DFT results

crystal; space group; method; result
cubic Ca2P; #225; r²SCAN+rVV10; "elastic shear modulus 31.1 GPa; modulus of elasticity 77.2 GPa; Poisson's ratio 0.24; ρ 2.36 g/cc; bulk modulus (K) 49.6 GPa; A^U 0.94"
rhombohedral Y8PtSe4S3; #166; r2SCAN; "elastic shear modulus 46.9 GPa; modulus of elasticity 118 GPa; Poisson's ratio 0.25; ρ 5.89 g/cc; bulk modulus (K) 79.9 GPa; A^U 0.96"
trigonal BeAlAsTe; #156; r²SCAN+rVV10; "elastic shear modulus 42 GPa; modulus of elasticity 104 GPa"
monoclinic Co3Mn3Ti2O16; #8; r²SCAN+U; "elastic shear modulus 80.5 GPa; modulus of elasticity 205 GPa; Poisson's ratio 0.28; ρ 4.71 g/cc; bulk modulus (K) 151 GPa; A^U 0.19"